Al₂Ga₃P₂Sb₃ (space group #160), under +6.75% shear between [11-20] and [1-100] by r2SCAN -> softest optical mode frequency at q = 0 (negative if unstable) 37.21 cm^-1